Computed values

## Cu$_2$PtNi (#12)
PBEsol results
net magnetic moment: 0.15 μB/formula unit

## Cu$_4$NiZr$_3$ (#123)
r2SCAN results
magnetic moment per formula unit: 1.26 μB

## IrTiF$_5$ (#83)
r2SCAN+U results
total magnetic moment: 0.00 μB per formula unit

## VCo (#221)
r2SCAN results
net magnetic moment: 1.96 μB per formula unit

## Ge$_5$Te$_6$ (#166)
optB86b-vdW results
net magnetic moment: 0.00 μB per formula unit

## Ti2TaVMn (Fmm2)
r2SCAN results
remark: another spin order may be lower
total magnetic moment: 3.03 μB/formula unit

## Al$_4$Pt$_{13}$Gd$_6$ (#229)
PBE+U results
remark: another spin order may be lower
net magnetic moment: 43.06 μB per formula unit

## Ni$_3$Zn$_2$O$_8$ (#12)
r2SCAN+U results
net magnetic moment: 0.00 μB per formula unit

## MnAuSe2 (P63/mmc)
r2SCAN results
remark: the magnetic order is undecided
M$_{tot}$: 4.0 μB per formula unit

## Pd$_2$LaB$_2$C (#139)
r2SCAN results
total magnetic moment: 0.00 μB per formula unit

## TiS$_2$ (#164)
r2SCAN results
total magnetic moment: 0.00 μB/formula unit

## PuGa (Pm-3m)
r2SCAN results
remark: another spin order may be lower
total spin moment per formula unit: 5.49 μB

## AgAc (#221)
r2SCAN results
net magnetic moment: 0.00 μB/formula unit

## Co$_5$Ru$_4$ (#139)
r2SCAN+rVV10 results
remark: another spin order may be lower
net moment: 12.2 μB/formula unit

## C15 Zn$_2$Hf
r2SCAN results
total spin moment per formula unit: 1.03 μB

## schafarzikite-type MgSb$_2$O$_4$
r2SCAN results
total magnetic moment: 0.00 μB/formula unit